First-principles data

| Crystal | Space group | Theory | Result | measured |
|---|---|---|---|---|
| AuAsSe | #14 | r2SCAN+rVV10 | energy above hull 21 meV/atom; cohesive energy 3.27 eV/atom; density 8.14 g/cm³; formation energy with spin-orbit coupling -0.086 eV/atom | - |
| Lu₂CI₂ | #166 | r2SCAN+rVV10 | energy above hull 0.0 meV/atom; cohesive energy 5.13 eV/atom; density 8.11 g/cm³; formation energy with spin-orbit coupling -1.159 eV/atom | - |
| C23H15BrO | P21 | r2SCAN+rVV10 | energy above hull 186 meV/atom; cohesive energy 5.43 eV/atom; density 1.64 g/cm³ | - |
| LaCuSnSeS2 | Cmcm | r2SCAN | energy above hull 127 meV/atom; cohesive energy 4.42 eV/atom; density 5.24 g/cm³; formation energy with spin-orbit coupling -1.157 eV/atom | - |
| Y2PdPtSb2 | Pm | r2SCAN | energy above hull 1 meV/atom; cohesive energy 5.15 eV/atom; density 8.43 g/cm³; formation energy with spin-orbit coupling -1.288 eV/atom | - |
| SrSi(AsO₄)₂ | #12 | r2SCAN | energy above hull 71 meV/atom; cohesive energy 5.05 eV/atom; density 4.34 g/cm³ | - |
| Cs₂CaPuCl₆ | #225 | r2SCAN+rVV10 | energy above hull 29 meV/atom; cohesive energy 4.02 eV/atom; density 3.85 g/cm³; formation energy with spin-orbit coupling -2.451 eV/atom | - |
| K₂BiSi₃O₉ | #146 | r2SCAN | energy above hull 0.0 meV/atom; cohesive energy 5.40 eV/atom; density 3.61 g/cm³; formation energy with spin-orbit coupling -2.458 eV/atom | - |
| RbH₂I₃O₉ | #1 | r2SCAN | energy above hull 0.0 meV/atom; cohesive energy 2.98 eV/atom; density 4.48 g/cm³; formation energy with spin-orbit coupling -0.649 eV/atom | - |
| orthorhombic YbCoO₃ | - | r2SCAN+U | energy above hull 26 meV/atom; density 9.21 g/cm³; formation energy with spin-orbit coupling -2.391 eV/atom | - |
| BaSn₂S₃ | #15 | r2SCAN+rVV10 | energy above hull 104 meV/atom; cohesive energy 4.16 eV/atom; density 4.59 g/cm³; formation energy with spin-orbit coupling -1.093 eV/atom | BaSn2S3 (β, orthorhombic): density 5.055 g/cm³ (powder, calculated from X-ray cell) |
| NHS2O4Cl2 | P21/c | r2SCAN+rVV10 | energy above hull 94 meV/atom; cohesive energy 3.51 eV/atom; density 2.22 g/cm³ | - |
| Rb3AgMo2O8 | P-3m1 | r2SCAN | energy above hull 2 meV/atom; cohesive energy 4.83 eV/atom; density 4.41 g/cm³ | - |
| Na₂LiBiI₆ | #146 | r2SCAN+rVV10 | energy above hull 19 meV/atom; cohesive energy 2.57 eV/atom; density 4.60 g/cm³; formation energy with spin-orbit coupling -1.011 eV/atom | - |
| RbLiB2Cl8 | R-3 | r2SCAN | energy above hull 22 meV/atom; cohesive energy 3.57 eV/atom; density 2.38 g/cm³ | - |
| Cs2U2O5F2 | C2/m | r2SCAN+U | energy above hull 37 meV/atom; density 6.33 g/cm³ | - |